Calculated properties

formula & space group & functional & result \\
\hline
α-CaF$_2$ & - & PET-OMat-S (machine-learned potential) & volume of the conventional unit cell 167.9 Å³; number of formula units Z 4 \\
K1 Nb1 O6 Sc2 & R3 & PBEsol & conventional cell volume (hexagonal axes, Z = 3) 380.5 Å³ \\
Al1 C1 Ni3 & Pm$\bar{3}$m & r2SCAN & unit cell volume (Z = 1) 52.33 Å³; volume per atom 10.47 Å³ \\
MoP & P-6m2 & r2SCAN & volume of the unit cell 28.85 Å³; number of atoms in the cell 2 \\